First-principles data

Calculations on orthorhombic Ti$_4$Mn$_3$Co [Pmmm] with r2SCAN with spin–orbit coupling yield a μ₀H_K of 0.12 T, a magnetic hardness parameter √(K/(μ₀M_s²)) of 0.42, a BH_max limit of 20 kJ/m³ and a spin-only magnetisation of 0.33 T.

Calculations on orthorhombic AuSb$_2$As [Pmm2] with DFT (r2SCAN) yield a calculated energy gap including spin-orbit interaction of 0.00 eV.

With DFT (r2SCAN), we obtain for tetragonal Ni$_9$SbAs$_2$ [P4/mmm] a nickel 3d density of states at the Fermi energy per eV per nickel atom of 0.92, an antimony 5s density of states at the Fermi energy per eV per antimony atom of 0.040, an antimony 5p density of states at the Fermi energy per eV per antimony atom of 0.32, an arsenic 4s density of states at the Fermi energy per eV per arsenic atom of 0.049 and an arsenic 4p density of states at the Fermi energy per eV per arsenic atom of 0.37.

With DFT (r2SCAN), we obtain for trigonal BaPb$_2$Te$_3$ [P$\bar{3}$m1] ((0001) plane strained biaxially by +0.5%) an atomic volume of 38 Å^3/atom.